First-principles data

Formula  Space group  Theory  Result
In3Al3P5Sb  P3m1  PBEsol  unit cell volume (12 atoms) 288.8 Å³
MgZrO3  Pm-3m  revPBE  unit cell volume (Z = 1) 69.68 Å³